Computed values

SrInI3 (Cmcm, #63) / r2SCAN+rVV10 / formation energy -1.4 eV per atom
InAl3Sb4 (I-42m), neutral Li interstitial, 32-atom cell, from the pure elements / r2SCAN+SOC (remark: doubtful: it includes the strain energy of another functional's geometry) / formation energy 0.4 eV